DFT results

formula	space group	method	result
rhombohedral CuGePSe	R3m, rhombohedral	r²SCAN	crystal elongation from the Wulff construction 1.15; ECS flatness 1; fraction of the Wulff shape covered by the predominant {hkl} family 37 %; average surface energy of the equilibrium crystal shape 0.56 J/m²; formation energy ΔEf for a 5 nm crystallite -0.108 eV/atom; degree of sphericity of the equilibrium crystal habit 0.93
orthorhombic La3BaTe4	Cmmm, orthorhombic	r2SCAN+rVV10	crystal elongation from the Wulff construction 1.02; ECS flatness 1.013; average surface energy of the equilibrium crystal shape 0.54 J/m²; formation energy ΔEf for a 5 nm crystallite -1.698 eV/atom; degree of sphericity of the equilibrium crystal habit 0.81
monoclinic ZnNi2O5	C2/m, monoclinic	r²SCAN	crystal elongation from the Wulff construction 1.06; ECS flatness 1.55; fraction of the Wulff shape covered by the predominant {hkl} family 42.5 %; average surface energy of the equilibrium crystal shape 0.66 J/m²; formation energy ΔEf for a 5 nm crystallite -0.917 eV/atom; degree of sphericity of the equilibrium crystal habit 0.82